DFT results

Task: estimate the PBEsol result for InGa2P3 [P3m1].
Answer: lowest ω_opt(Γ) (< 0 if imaginary) 56.32 cm^-1, mean linear thermal expansivity at room temperature 4.694 ×10⁻⁶ K⁻¹, α_⊥c(300 K) 4.893 ×10⁻⁶ K⁻¹, linear expansion coefficient α_∥c at room temperature 4.296 ×10⁻⁶ K⁻¹, thermodynamic Grüneisen parameter γ_th at room temperature 0.639 and C_P(T = 300 K) 133.20 J/(mol K)